Simulation summary

At the PET-OMat-S (machine-learned potential) level, the Pt-Fe compound PtFe₅ (#123) shows a unit-cell volume of 74.81 Å³ and a number of atoms in the cell of 6.
According to MACE-MPA-0 (machine-learned potential), the Cr-Rh-Pd compound CrRhPd₆ (#123) has a unit-cell volume (8 atoms) of 120.9 Å³ and a volume per atom of 15.11 Å³.
According to r²SCAN+SOC, the La-Pd-In compound La₆PdIn₂ (#189) has a unit-cell volume of 286.9 Å³ and a number of formula units Z of 1.
According to DFT-PBEsol, the Fe-Pt-Rh compound FePt₂Rh (#119) has a unit-cell volume of 111.1 Å³ and a number of atoms in the cell of 8.
According to GFN1-xTB (tight binding), C1 Ge2 Si8 Sn1 (#8) has a unit-cell volume (Z = 2) of 496.4 Å³.
According to M06-SX, HgZnTe2 (R3m) has a unit-cell volume (hexagonal axes, 12 atoms) of 381.5 Å³.
At the MACE-MPA-0 (machine-learned potential) level, the potassium cadmium lead oxide K₂CdPbO₄ (#10) shows a unit-cell volume of 129.5 Å³, a number of atoms in the cell of 8 and a volume per atom of 16.19 Å³.
According to vdW-DF-cx, Se (#221) has a unit-cell volume (1 atom) of 23.15 Å³.
According to MS1, B1 C2 Mg2 (#139) has a unit-cell volume (10 atoms) of 115.5 Å³ and a volume per atom of 11.55 Å³.
At the DFT-PBEsol level, Ca2Cu3Ga (R-3m) shows a unit-cell volume (hexagonal axes, Z = 3) of 311.3 Å³.
At the rSCAN level, Fe (#225) (remark: doubtful) shows a unit-cell volume of 39.91 Å³, a number of atoms in the cell of 4 and a volume per atom of 9.977 Å³.
At the DFT-PBE level, the tantalum vanadium oxide TaVO₅ (#107) shows a unit-cell volume (Z = 2) of 243.2 Å³.
According to DFT (r2SCAN), η-carbide-type Ti₄Ni₂O has a unit-cell volume (Z = 16) of 1437 Å³.
At the DFT (r2SCAN) level, Cs4CaNp3O12 (Im-3m) shows a unit-cell volume (40 atoms) of 675.6 Å³.
According to DFT (LDA), Pt2InSn (P4/mmm) has a unit-cell volume of 70.15 Å³ and a number of atoms in the cell of 4.
At the DFT-PBEsol level, Hg3MgS3Se (Pm) shows a unit-cell volume (8 atoms) of 204.8 Å³.
According to r²SCAN+rVV10, the lanthanum cobalt lead silicide La₂Co₂PbSi (#99) has a unit-cell volume (6 atoms) of 136.1 Å³ and a volume per atom of 22.69 Å³.
According to DFT (LDA), Br2 Na1 O4 P3 (#38) (remark: doubtful: it relaxed to a cell whose proportions differ from the given one's by over 8%) has a unit-cell volume of 275.3 Å³ and a number of formula units Z of 2.
At the PET-MAD-S 1.6 (machine-learned potential) level, the francium rubidium bismuth fluoride Fr₂RbBiF₆ (#225) shows a unit-cell volume of 960.9 Å³ and a number of formula units Z of 4.
At the DFT (r2SCAN) level, the Hf-Sn compound HfSn₂ (#70) shows a unit-cell volume (24 atoms) of 536.4 Å³.
According to PW91, the rhodium iridium oxide RhIrO₄ (#65) has a unit-cell volume of 129.6 Å³ and a number of formula units Z of 2.
At the r²SCAN+SOC level, Cu2In (P4/nmm) shows a unit-cell volume (6 atoms) of 92.92 Å³.
At the DFT-PBEsol level, Ca2ZnNAs (P21/m) shows a unit-cell volume (Z = 2) of 191.0 Å³ and a volume per atom of 19.10 Å³.
At the DFT-PBEsol level, the potassium aluminum oxide KAlO₂ (#194) shows a unit-cell volume (8 atoms) of 89.18 Å³ and a volume per atom of 11.15 Å³.
According to DFT (r2SCAN), the Ta-W-Nb compound Ta₃W₂Nb (#123) has a unit-cell volume of 103.3 Å³, a number of formula units Z of 1 and a volume per atom of 17.21 Å³.
According to DFT-PBEsol, the iron lead tantalum oxide FePb₂TaO₆ (#225) has a unit-cell volume (40 atoms) of 507.7 Å³.
According to DFT-PBEsol, the manganese sulfide MnS₂ (#205) has a unit-cell volume (12 atoms) of 160.7 Å³ and a volume per atom of 13.39 Å³.
At the DFT-PBE level, Ba3Lu4O9 (R3) shows a unit-cell volume (hexagonal axes, Z = 3) of 793.0 Å³.
According to DFT (r2SCAN), the V-In-Ga compound VInGa₃ (#166) has a unit-cell volume (hexagonal axes, Z = 3) of 307.8 Å³ and a volume per atom of 20.52 Å³.
According to DFT (r2SCAN), the lithium hafnium tantalum phosphide LiHf₂Ta₃P₆ (#193) has a unit-cell volume (24 atoms) of 399.6 Å³.
At the DFT-PBEsol level, As1 Br1 Ca2 (#166) shows a unit-cell volume (hexagonal axes, 12 atoms) of 329.0 Å³.
At the hybrid DFT (HSE06) level, χ-WCo₃ (remark: doubtful) shows a unit-cell volume of 92.30 Å³ and a number of formula units Z of 2.